## tetragonal TiTa<sub>3</sub>Mn<sub>2</sub> (space group P4/mmm)
r2SCAN results
second-order elastic constant C<sub>11</sub>: 414 GPa
second-order elastic constant C<sub>12</sub>: 108 GPa
second-order elastic constant C<sub>13</sub>: 134 GPa
second-order elastic constant C<sub>33</sub>: 312 GPa
second-order elastic constant C<sub>44</sub>: 96.0 GPa
second-order elastic constant C<sub>66</sub>: 71.9 GPa

## monoclinic Rb<sub>2</sub>Na<sub>2</sub>IrO<sub>4</sub> (space group P2<sub>1</sub>/c)
r2SCAN results
second-order elastic constant C<sub>11</sub>: 71.0 GPa
second-order elastic constant C<sub>12</sub>: 35.7 GPa
second-order elastic constant C<sub>13</sub>: 42.8 GPa
second-order elastic constant C<sub>22</sub>: 61.7 GPa
second-order elastic constant C<sub>23</sub>: 39.9 GPa
second-order elastic constant C<sub>33</sub>: 66.7 GPa

## tetragonal Nb<sub>3</sub>WMo<sub>4</sub> (space group P4/mmm)
r2SCAN results
second-order elastic constant C<sub>11</sub>: 432 GPa
second-order elastic constant C<sub>12</sub>: 149 GPa
second-order elastic constant C<sub>13</sub>: 147 GPa
second-order elastic constant C<sub>33</sub>: 425 GPa
second-order elastic constant C<sub>44</sub>: 70.4 GPa
second-order elastic constant C<sub>66</sub>: 76.9 GPa

## Ca2ZnPtO6 (space group P21/c)
r2SCAN results
second-order elastic constant C<sub>44</sub>: 78.1 GPa
second-order elastic constant C<sub>55</sub>: 57.3 GPa
second-order elastic constant C<sub>66</sub>: 40.6 GPa
second-order elastic constant C<sub>15</sub>: 4.3 GPa
second-order elastic constant C<sub>25</sub>: 1.7 GPa
second-order elastic constant C<sub>35</sub>: 2.0 GPa

## Y8Mg2In (space group C2/m)
r2SCAN results
second-order elastic constant C<sub>44</sub>: 27.8 GPa
second-order elastic constant C<sub>55</sub>: 21.6 GPa
second-order elastic constant C<sub>66</sub>: 32.0 GPa
second-order elastic constant C<sub>15</sub>: -6.7 GPa
second-order elastic constant C<sub>25</sub>: 13.9 GPa
second-order elastic constant C<sub>35</sub>: -8.2 GPa

## orthorhombic CaAu<sub>2</sub>SnS<sub>4</sub> (space group I222)
r2SCAN+rVV10 results
remark: elastically unstable
second-order elastic constant C<sub>11</sub>: 69.2 GPa
second-order elastic constant C<sub>12</sub>: 12.1 GPa
second-order elastic constant C<sub>13</sub>: 29.1 GPa
second-order elastic constant C<sub>22</sub>: 60.1 GPa
second-order elastic constant C<sub>23</sub>: 14.3 GPa
second-order elastic constant C<sub>33</sub>: 33.1 GPa

## tetragonal Cs<sub>5</sub>Hg<sub>19</sub> (space group I4/m)
r2SCAN results
second-order elastic constant C<sub>11</sub>: 22.5 GPa
second-order elastic constant C<sub>12</sub>: 14.0 GPa
second-order elastic constant C<sub>13</sub>: 13.7 GPa
second-order elastic constant C<sub>33</sub>: 22.2 GPa
second-order elastic constant C<sub>44</sub>: 6.5 GPa
second-order elastic constant C<sub>66</sub>: 4.0 GPa

## triclinic V<sub>2</sub>W<sub>3</sub> (space group P-1)
r2SCAN results
second-order elastic constant C<sub>24</sub>: 15.6 GPa
second-order elastic constant C<sub>25</sub>: 11.3 GPa
second-order elastic constant C<sub>26</sub>: 18.2 GPa
second-order elastic constant C<sub>34</sub>: -22.6 GPa
second-order elastic constant C<sub>35</sub>: 15.9 GPa
second-order elastic constant C<sub>36</sub>: -10.6 GPa

## monoclinic C<sub>3</sub>H<sub>4</sub>FeO<sub>5</sub> (space group Pc)
r2SCAN+U+rVV10 results
second-order elastic constant C<sub>44</sub>: 18.3 GPa
second-order elastic constant C<sub>55</sub>: 6.2 GPa
second-order elastic constant C<sub>66</sub>: 5.9 GPa
second-order elastic constant C<sub>15</sub>: 3.3 GPa
second-order elastic constant C<sub>25</sub>: -1.4 GPa
second-order elastic constant C<sub>35</sub>: -2.4 GPa

## triclinic Cs<sub>2</sub>TiP<sub>4</sub>O<sub>13</sub> (space group P-1)
r2SCAN results
second-order elastic constant C<sub>45</sub>: -2.3 GPa
second-order elastic constant C<sub>46</sub>: -1.2 GPa
second-order elastic constant C<sub>56</sub>: 8.5 GPa

## tetragonal Y<sub>2</sub>RuSn (space group P4/mmm)
r2SCAN results
second-order elastic constant C<sub>11</sub>: 161 GPa
second-order elastic constant C<sub>12</sub>: 30.3 GPa
second-order elastic constant C<sub>13</sub>: 63.1 GPa
second-order elastic constant C<sub>33</sub>: 94.4 GPa
second-order elastic constant C<sub>44</sub>: 33.0 GPa
second-order elastic constant C<sub>66</sub>: 20.0 GPa

## monoclinic CuHg<sub>2</sub>InSe<sub>4</sub> (space group Cm)
r2SCAN+rVV10 results
second-order elastic constant C<sub>11</sub>: 83.3 GPa
second-order elastic constant C<sub>12</sub>: 38.7 GPa
second-order elastic constant C<sub>13</sub>: 44.1 GPa
second-order elastic constant C<sub>22</sub>: 76.9 GPa
second-order elastic constant C<sub>23</sub>: 42.9 GPa
second-order elastic constant C<sub>33</sub>: 72.2 GPa

## tetragonal Au<sub>2</sub>AgGa (space group P4/mmm)
r2SCAN results
second-order elastic constant C<sub>11</sub>: 119 GPa
second-order elastic constant C<sub>12</sub>: 115 GPa
second-order elastic constant C<sub>13</sub>: 112 GPa
second-order elastic constant C<sub>33</sub>: 127 GPa
second-order elastic constant C<sub>44</sub>: 17.9 GPa
second-order elastic constant C<sub>66</sub>: 15.5 GPa

## triclinic C<sub>16</sub>H<sub>14</sub>Cu<sub>2</sub>I<sub>2</sub>S<sub>2</sub> (space group P-1)
r2SCAN+rVV10 results
second-order elastic constant C<sub>24</sub>: 2.0 GPa
second-order elastic constant C<sub>25</sub>: 1.2 GPa
second-order elastic constant C<sub>26</sub>: -4.4 GPa
second-order elastic constant C<sub>34</sub>: -2.1 GPa
second-order elastic constant C<sub>35</sub>: -2.9 GPa
second-order elastic constant C<sub>36</sub>: 3.3 GPa

## C7H4S3 (space group C2/c)
r2SCAN+rVV10 results
second-order elastic constant C<sub>11</sub>: 17.5 GPa
second-order elastic constant C<sub>12</sub>: 13.2 GPa
second-order elastic constant C<sub>13</sub>: 7.6 GPa
second-order elastic constant C<sub>22</sub>: 16.5 GPa
second-order elastic constant C<sub>23</sub>: 4.3 GPa
second-order elastic constant C<sub>33</sub>: 32.6 GPa

## monoclinic Ca<sub>2</sub>ScMoO<sub>6</sub> (space group C2/m)
r2SCAN+U results
second-order elastic constant C<sub>11</sub>: 274 GPa
second-order elastic constant C<sub>12</sub>: 89.5 GPa
second-order elastic constant C<sub>13</sub>: 137 GPa
second-order elastic constant C<sub>22</sub>: 278 GPa
second-order elastic constant C<sub>23</sub>: 111 GPa
second-order elastic constant C<sub>33</sub>: 272 GPa

## cubic La<sub>6</sub>Mg<sub>2</sub>ON (space group Fm-3m)
r2SCAN+rVV10 results
second-order elastic constant C<sub>11</sub>: 109 GPa
second-order elastic constant C<sub>12</sub>: 34.7 GPa
second-order elastic constant C<sub>44</sub>: 35.7 GPa

## Fe2Pd3Cu3 (space group Immm)
r2SCAN results
second-order elastic constant C<sub>44</sub>: 59.4 GPa
second-order elastic constant C<sub>55</sub>: 88.2 GPa
second-order elastic constant C<sub>66</sub>: 102 GPa

## Ga₂TeSeS (space group Cc, monoclinic)
r2SCAN+rVV10 results
second-order elastic constant C<sub>11</sub>: 54.4 GPa
second-order elastic constant C<sub>12</sub>: 15.0 GPa
second-order elastic constant C<sub>13</sub>: 24.9 GPa
second-order elastic constant C<sub>22</sub>: 41.4 GPa
second-order elastic constant C<sub>23</sub>: 33.5 GPa
second-order elastic constant C<sub>33</sub>: 105 GPa

## alpha-LiAlSiO<sub>4</sub> (space group R3)
r2SCAN results
second-order elastic constant C<sub>15</sub>: 1.4 GPa

## zinkosite (ZnSO<sub>4</sub>)
r2SCAN results
second-order elastic constant C<sub>11</sub>: 184 GPa
second-order elastic constant C<sub>12</sub>: 55.0 GPa
second-order elastic constant C<sub>13</sub>: 70.9 GPa
second-order elastic constant C<sub>22</sub>: 112 GPa
second-order elastic constant C<sub>23</sub>: 39.6 GPa
second-order elastic constant C<sub>33</sub>: 128 GPa

## monoclinic Ag<sub>2</sub>(NH<sub>3</sub>)(N<sub>5</sub>)<sub>2</sub> (space group P2<sub>1</sub>/c)
r2SCAN results
second-order elastic constant C<sub>46</sub>: -0.4 GPa

## tetragonal TiPd<sub>6</sub>In (space group P4/mmm)
r2SCAN results
second-order elastic constant C<sub>11</sub>: 230 GPa
second-order elastic constant C<sub>12</sub>: 156 GPa
second-order elastic constant C<sub>13</sub>: 145 GPa
second-order elastic constant C<sub>33</sub>: 229 GPa
second-order elastic constant C<sub>44</sub>: 89.8 GPa
second-order elastic constant C<sub>66</sub>: 96.0 GPa

## monoclinic Ba<sub>2</sub>CuWO<sub>6</sub> (space group C2/m)
r2SCAN results
second-order elastic constant C<sub>44</sub>: 22.0 GPa
second-order elastic constant C<sub>55</sub>: 45.2 GPa
second-order elastic constant C<sub>66</sub>: 50.0 GPa
second-order elastic constant C<sub>15</sub>: 4.4 GPa
second-order elastic constant C<sub>25</sub>: -6.7 GPa
second-order elastic constant C<sub>35</sub>: 0.8 GPa

## Zr2Ag2In (space group Cmmm)
r2SCAN results
second-order elastic constant C<sub>11</sub>: 166 GPa
second-order elastic constant C<sub>12</sub>: 86.2 GPa
second-order elastic constant C<sub>13</sub>: 90.0 GPa
second-order elastic constant C<sub>22</sub>: 186 GPa
second-order elastic constant C<sub>23</sub>: 63.5 GPa
second-order elastic constant C<sub>33</sub>: 138 GPa

## copper manganese aluminum selenide (Cu₂MnAlSe₄) (space group I4̄, tetragonal)
r2SCAN results
second-order elastic constant C<sub>16</sub>: 0.5 GPa

## C8H12FNO4S (space group P-1)
r2SCAN+rVV10 results
second-order elastic constant C<sub>24</sub>: 0.1 GPa
second-order elastic constant C<sub>25</sub>: 0.3 GPa
second-order elastic constant C<sub>26</sub>: 1.8 GPa
second-order elastic constant C<sub>34</sub>: -3.6 GPa
second-order elastic constant C<sub>35</sub>: -3.0 GPa
second-order elastic constant C<sub>36</sub>: 2.6 GPa

## Ba4Cu (space group Cmce)
r2SCAN+rVV10 results
second-order elastic constant C<sub>44</sub>: 5.1 GPa
second-order elastic constant C<sub>55</sub>: 6.4 GPa
second-order elastic constant C<sub>66</sub>: 6.1 GPa

## tetragonal Ca<sub>2</sub>Ag (space group I4/mcm)
r2SCAN results
second-order elastic constant C<sub>11</sub>: 49.4 GPa
second-order elastic constant C<sub>12</sub>: 22.1 GPa
second-order elastic constant C<sub>13</sub>: 20.8 GPa
second-order elastic constant C<sub>33</sub>: 45.5 GPa
second-order elastic constant C<sub>44</sub>: 10.4 GPa
second-order elastic constant C<sub>66</sub>: 14.7 GPa

## W3Si4 (space group I4/mmm)
r2SCAN results
second-order elastic constant C<sub>11</sub>: 415 GPa
second-order elastic constant C<sub>12</sub>: 159 GPa
second-order elastic constant C<sub>13</sub>: 144 GPa
second-order elastic constant C<sub>33</sub>: 509 GPa
second-order elastic constant C<sub>44</sub>: 229 GPa
second-order elastic constant C<sub>66</sub>: 237 GPa

## triclinic Sc<sub>3</sub>TaMn<sub>8</sub> (space group P1)
r2SCAN results
second-order elastic constant C<sub>44</sub>: 70.3 GPa
second-order elastic constant C<sub>55</sub>: 68.6 GPa
second-order elastic constant C<sub>66</sub>: 77.1 GPa
second-order elastic constant C<sub>14</sub>: -8.1 GPa
second-order elastic constant C<sub>15</sub>: 0.6 GPa
second-order elastic constant C<sub>16</sub>: -0.9 GPa

## rhombohedral La<sub>2</sub>Ge<sub>2</sub>Te (space group R-3m)
r2SCAN+rVV10 results
second-order elastic constant C<sub>11</sub>: 92.3 GPa
second-order elastic constant C<sub>12</sub>: 54.2 GPa
second-order elastic constant C<sub>13</sub>: 42.0 GPa
second-order elastic constant C<sub>33</sub>: 109 GPa
second-order elastic constant C<sub>44</sub>: 43.5 GPa
second-order elastic constant C<sub>14</sub>: -17.4 GPa